| formula | symmetry | theory | result |
|---|---|---|---|
| Zr₂Ni₂AlBi | I4̄2d | r2SCAN | hole polaron coupling constant (Froehlich alpha) 0.315; stabilisation energy of the hole polaron 9.7 meV; mean polar LO phonon energy 31 meV |
| BaSrMgSbAs | Cmc2<sub>1</sub> | r2SCAN+rVV10 and r2SCAN | hole polaron coupling constant (Froehlich alpha) 1.04; stabilisation energy of the hole polaron 23 meV; m* (hole polaron) 0.60 m_0; mean polar LO phonon energy 22 meV |